First-principles data

[r²SCAN] VHfO₄ (#13), (010) surface plane, on: cation: E_ads(H₂O) on a metal or metalloid ion = -1.08 eV, E_ads(NH₃) on a metal or metalloid ion = -1.22 eV, ΔΔE_ads(H₂O − NH₃) at a metal/metalloid ion site = 0.14 eV
[r²SCAN+U] α-MnMoO4-type CrVO4 (C2/m), (110) surface: E_ads(H₂O) on a metal or metalloid ion = -1.02 eV, E_ads(CO) on a metal or metalloid ion = -0.65 eV, ΔΔE_ads(CO − H₂O) at a metal/metalloid ion site = 0.37 eV